RbAsCl4 (P2_1/c)
functional: r²SCAN+rVV10
density: 2.74 g/cm³
energy above competing phases: 50 meV/atom
cohesive energy: 2.87 eV/atom

OF2 (oxygen difluoride) (Pnma), at a pressure of 6 GPa
functional: r²SCAN+D3(BJ)
remark: doubtful: the pseudopotential, basis or grid may have caused an error
change in volume: -20.91 %

tetrarooseveltite (bismuth arsenate)
functional: DFT-r2SCAN
static dielectric constant: 33.2

SnAt2 (R-3m)
functional: DFT (LDA)
hole mass (harmonic mean over directions): 0.326 m_e

Y4MgAg3 (Pmmm)
functional: DFT-r2SCAN
elastic constant (C11): 90.8 GPa
elastic constant (C12): 50.0 GPa
elastic constant (C13): 48.6 GPa
elastic constant (C22): 101 GPa
elastic constant (C23): 35.2 GPa
elastic constant (C33): 105 GPa

LiCa2CoH6 (Fm-3m)
functional: r²SCAN shifted to the HSE06 gap
direct absorption at 589 nm: 0.00 per μm
efficiency of an ideal solar cell 0.5 μm thick by direct absorption: 14.0 %

ZnNb6S8 (P-3)
functional: DFT-r2SCAN
volume: 18.1 Å³ per atom

BaSnCu2P2 (P-3m1)
functional: DFT-HSE06
remark: doubtful: it includes the strain energy of another functional's geometry
formation energy: -0.38 eV per atom

Sr5Bi2Te2S6 (P-3m1)
functional: r²SCAN+rVV10
energy above hull: 9 meV/atom
cohesive energy: 4.32 eV/atom
density: 5.00 g/cm³
formation energy with spin-orbit coupling: -1.732 eV/atom

MnGa2S4 (manganese thiogallate) (P-42m), at a temperature of 300 K
functional: DFT-r2SCAN
frequency below which heat is carried (50%): 52 cm-1
frequency below which heat is carried (90%): 103 cm-1

cadmoselite (cadmium selenide)
functional: r²SCAN+rVV10
compliances at 0 K (S11 + S12): 12.2 1/TPa
compliances at 0 K (S13): -5.85 1/TPa
compliances at 0 K (S33): 17.7 1/TPa

CdFe2SiP (I4mm)
functional: DFT-r2SCAN
remark: without LO-TO splitting
highest zone-center phonon frequency: 470 cm⁻¹

NaTaF6 (P42/mcm), +6.75% shear strain between [001] and [110]
functional: DFT-PBEsol
hole mass (harmonic mean over directions): 4.966 m_e
energy relative to the unstrained cell: 0.166 meV/atom
shear stress: 0.156 GPa

LaScCu2 (Fm-3m)
functional: DFT-r2SCAN
density: 6.193 g/cm³
mean distance to the nearest neighbour: 3.003 Å
lattice constant a: 6.935 Å
mean distance from the Cu site to its 8 nearest neighbours: 3.003 Å

CoRh2TiO6 (R3)
functional: r²SCAN+U
field gradient Vzz (Co): 10.2 ×10²¹ V/m²
field gradient's asymmetry (Co): 0.00
quadrupole coupling size (Co): 103 MHz
highest NQR line (Co): 22.1 MHz
field gradient Vzz (Ti): 2.21 ×10²¹ V/m²
field gradient's asymmetry (Ti): 0.00

ThS2(001) [Pnma]/RuGa2(010) [Fddd] junction
functional: r²SCAN+rVV10 with HSE06 band edges
valence offset (film less substrate): -1.84 eV
conduction offset (film less substrate): -0.78 eV

Ca6Si2NF (Fm-3m)
functional: r²SCAN shifted to the HSE06 gap
refractive index at long wavelengths: 3.54
electronic permittivity: 12.6
refractive index at 589 nm: 3.41
onset of direct absorption at 1 per μm: 0.67 eV
calculated onset above band gap: 0.00 eV
onset of direct absorption at 10 per μm: 1.25 eV

LaHf2F11 (Ibam)
functional: DFT-r2SCAN
mean Bader basin volume (La): 17.7 Å³
mean Bader basin volume (Hf): 9.6 Å³
mean Bader basin volume (F): 15.0 Å³

C6H3Cl2NO2 (P21/m), at 6 GPa
functional: DSH
calculated band gap: 3.82 eV

W3TiC2Si2 (P3m1)
functional: DFT-PBEsol
density of states within about 0.2 eV of the Fermi level: 0.456 states/eV per atom
shear modulus (Hill average): 109.6 GPa
Young's modulus (Hill average): 285.1 GPa
elastic constant C11: 334.9 GPa
elastic constant C12: 151.9 GPa
elastic constant C13: 209.5 GPa

Ti6MoIr5 (Cmmm)
functional: DFT-r2SCAN
field gradient Vzz (Mo): 5.89 ×10²¹ V/m²
field gradient's asymmetry (Mo): 0.10
quadrupole coupling size (Mo): 3.13 MHz
highest NQR line (Mo): 0.937 MHz

BiPtCr2O8 (Cmmm)
functional: DFT-HSE06
calculated least direct gap: 0.41 eV

Pd(NO3)2·2H2O (P2_1/c)
functional: r²SCAN+rVV10
hole mass (along c): 16 m_e
hole mass (along b): 40 m_e

SrYScTe4 (P2/m)
functional: r²SCAN+rVV10
distance to the next valence band: 0.04 eV

ZrCuGe2 (P4/nmm), (112) surface, ending in Ge over Zr2Cu2Ge2
functional: DFT-r2SCAN
outer atoms move out from slab middle (Ge): 0.11 Å

C20H15N3O (P-1)
functional: r²SCAN+rVV10 shifted to the HSE06 gap
onset of direct absorption at 1 per μm: 3.80 eV
calculated onset above band gap: 0.05 eV
onset of direct absorption at 10 per μm: 4.16 eV
direct absorption at 589 nm: 0.00 per μm
efficiency of an ideal solar cell 0.5 μm thick by direct absorption: 0.3 %

ZrPtZnIn (Imm2)
functional: DFT-PBEsol
volume: 17.5 Å³ per atom

BiGaTe2 (R-3m)
functional: r²SCAN+rVV10 shifted to the HSE06 gap
refractive index at 589 nm (across c): 2.95
refractive index at 589 nm (along c): 2.35

ordered SrAu2Ga0.5Al1.5 (P-4m2)
functional: DFT-r2SCAN
plasma frequency: 4.96 eV
rms Fermi velocity: 6.91 ×10⁵ m/s
resistivity times mean free path: 14.2 ×10⁻¹⁶ Ω m²
lowest plasma frequency: 3.05 eV
highest plasma frequency: 5.67 eV
resistivity times mean free path along best axis: 10.9 ×10⁻¹⁶ Ω m²

VGeO4 (I-4)
functional: HISS
bulk modulus: 20 GPa

ordered Zr0.5Ti0.5NiGe2 (P4mm), at a pressure of 10 GPa
functional: MS0
density of states within about 0.2 eV of the Fermi level: 0.619 states/eV per atom

CsCaZrF7 (Cmcm)
functional: DFT-HSE06
calculated band gap: 8.41 eV